DFT results

Task: estimate the DFT-r2SCAN result for tetragonal La2Ni4PdSb3 (lanthanum nickel palladium antimonide) [P-4m2].
Answer: reflectance dip wavelength 390 nm and minimum reflectance of the dip 35 %

Task: estimate the r²SCAN with HSE06 band edges result for vanadium at the Ta position in orthorhombic Ta2Pt3Se8 (tantalum platinum selenide) [Pbam].
Answer: 0–0 transition energy for hole capture starting from charge state -1 1.01 eV, relaxation energy E_rel (hole capture, initial charge -1) 0.08 eV, PL band maximum ħω_max for radiative capture of a VBM hole in charge state -1 0.92 eV and free-to-bound emission linewidth at 300 K (hole capture in charge state -1) 0.16 eV

Q: What does r²SCANh give for paraelectric TaLiO3 (remark: without LO-TO splitting)?
A: The ω_max(Γ) is 932 cm⁻¹.

Task: estimate the r²SCAN+rVV10 result for a (001) slab of monoclinic C13H11CdCl2NO5 [P21] (terminated by Cl over Cl and Cd, from the bulk band edges).
Answer: E_vac − E_VBM 7.84 eV

Task: estimate the PET-OMat-S (machine-learned potential) result for ZnRhF6 [R-3].
Answer: lowest q = 0 optical phonon frequency ν_opt (minus sign if imaginary) 116.2 cm⁻¹

Task: estimate the PET-OMat-S (machine-learned potential) result for CdSe [Fm-3m] (+1% biaxial strain in the (001) plane).
Answer: lowest q = 0 optical phonon frequency ν_opt (minus sign if imaginary) 61.40 cm⁻¹

Task: estimate the r²SCAN + spin-orbit coupling result for mobile electrons in cubic Sm3GaC (samarium gallium carbide) [Pm-3m] (remark: The undoped crystal's own electrons and holes change the coefficient by 10 μV/K or more up to 10²¹ per cm³ at 300 K, up to 10²¹ at 600 K and up to 10²¹ at 900 K, and the second set's often at heavier doping and lower temperature too. Those values, of which some even have their sign reversed, hang on the overlap, and on giving electrons and holes the same relaxation time. r2SCAN can close a real gap).
Answer: 300 K Seebeck coefficient when doped to 1e+18 carriers per cubic centimeter 22 μV K⁻¹, 300 K Seebeck coefficient when doped to 1e+19 carriers per cubic centimeter 21 μV K⁻¹, 300 K Seebeck coefficient when doped to 1e+20 carriers per cubic centimeter 11 μV K⁻¹ and 300 K Seebeck coefficient when doped to 1e+21 carriers per cubic centimeter -46 μV K⁻¹

Task: estimate the r²SCAN+rVV10 result for Cs2Mg3SnAs4 [Cm].
Answer: d_NN(Mg–As) 2.58 Å, d_NN(Sn–As) 2.61 Å and d_NN(Cs–As) 3.57 Å

Q: What does DFT-r2SCAN give for monoclinic Ta2SrS5O [Cm] (remark: doubtful: the cell and its end members may not have kept one structure)?
A: The energy relative to the composition-weighted average of SrTa2O6 and SrTa2S6 in their P-31m forms is -6.887 meV per atom.

Q: What does DFT-r2SCAN give for triclinic CuAg2PO4 [P1] (uniaxial strain ε = -1.6% along [001])?
A: The hole effective mass (harmonic mean over directions) is 2.657 m₀, the strain energy E_s is 0.793 meV per atom and the uniaxial stress (tension positive) is -1.010 GPa.

Task: estimate the DFT-r2SCAN result for monoclinic La-Rh-Sn compound LaRhSn [C2/m].
Answer: spectral reflectance R(λ) at 450 nm 43 %, spectral reflectance R(λ) at 550 nm 46 %, spectral reflectance R(λ) at 633 nm 48 % and spectral reflectance R(λ) at 650 nm 48 %

Q: What does DFT-r2SCAN give for Na2ErYS4 [P2/m]?
A: The d_NN(Er–S) is 2.72 Å, the d_NN(Y–S) is 2.74 Å and the d_NN(Na–S) is 2.90 Å.

Task: estimate the r²SCAN with the gap of HSE06, with independent particles result for SrHfO3 [Pnma].
Answer: max. principal optical refractive index extrapolated to zero photon energy 1.96 and E_0 (Wemple-DiDomenico model) 10.4 eV

Q: What does DFT-r2SCAN give for monoclinic Pu2MnN2Te2 [C2/m]?
A: The manganese electric field gradient (V_zz) is -12.3 ×10²¹ V/m², the electric field gradient asymmetry η at the manganese nucleus is 0.12, the Mn quadrupolar coupling magnitude is 98.3 MHz, the highest-frequency Mn NQR line is 29.4 MHz, the nitrogen electric field gradient (V_zz) is 2.07 ×10²¹ V/m² and the electric field gradient asymmetry η at the nitrogen nucleus is 0.27.

Q: What does DFT-HSE06 give for Mg on Zn's site next to a vacancy of O in wurtzite ZnO [P63mc]?
A: The total spin moment for q = +2 is 0 μ_B and the total spin moment for q = 0 is 0 μ_B.

As measured, YI3 (R-3) has a cohesive energy of 3.46 eV per atom (heats of formation). As measured, YI3 (trigonal, R-3) has a density of 4.62 g/cm³.
Q: What does r²SCAN+rVV10 give for rhombohedral YI3 (yttrium iodide) [R-3] (ISPIN = 1)?
A: The theoretical density is 4.62 g/cm3 and the atomisation energy per atom is 3.80 eV per atom.